formula	functional	remark	vibrational entropy at room temperature [k_B per atom]	zero-point energy [meV atom⁻¹]
amorphous C40Si36N24 at 2.122 g/cm³	r2SCAN+rVV10	a learned potential made the glass	1.40	110
non-crystalline Zr14.8Hf10Ta7.4O67.9	r2SCAN+rVV10	a learned potential made the glass	2.35	69.3
a-FeBP (atomic ratio Fe:B:P = 68:13:19)	r2SCAN	a learned potential made the glass	3.05	48.2
non-crystalline GeSeS (atomic ratio Ge:Se:S = 24:60:16)	r2SCAN+rVV10	a learned potential made the glass	4.64	31.2